Calculated properties

NaGeO5As (No. 15) | r²SCAN | volume of the unit cell: 354.2 Å³ | number of atoms in the cell: 32